CsY2TlSe4 (cesium yttrium thallium selenide) (space group P-6m2, #187); SevenNet-l3i5 (machine-learned potential); unit cell volume (Z = 1): 251.2 Å³
Na2LaReN4 (sodium lanthanum rhenium nitride) (space group Pmn21, #31); r2SCAN meta-GGA; volume of the conventional unit cell (Z = 2): 271.2 Å³
MgZnSnO4 (magnesium zinc tin oxide) (space group Imma, #74); DFT (PBE); cell volume V (Z = 4): 331.5 Å³
SnGeO4 (space group Cmmm, #65); DFT-LDA; unit cell volume: 126.2 Å³; number of atoms in the cell: 12